{"formula": "KMgP₃O₉", "sg": "R3, no. 146", "xc": "DFT (r2SCAN)", "Vzz(K) [×10²¹ V/m²]": -2.50, "potassium electric field gradient (EFG) asymmetry parameter": 0.00, "K NQCC (absolute value) [MHz]": 3.64, "maximum potassium nuclear quadrupole resonance (NQR) frequency [MHz]": 1.82, "Vzz(Mg) [×10²¹ V/m²]": 0.174, "magnesium electric field gradient (EFG) asymmetry parameter": 0.00}